When SiGe (P6_3mc) is calculated with GFN1-xTB (tight binding), the volume of the conventional unit cell is 184.4 Å³ and the number of formula units Z is 4. We ran GGA-PBE on GeSi5 (P2/m) and found that its volume of the conventional unit cell is 250.9 Å³ and its number of atoms in the cell is 12. We ran r²SCAN on GeSn3 (Pmmn) and found that its volume of the conventional unit cell (8 atoms) is 255.9 Å³. We ran r²SCAN on K3B9C19N4 (P-6m2) and found that its volume of the conventional unit cell (Z = 1) is 485.4 Å³ and its volume per atom is 13.87 Å³.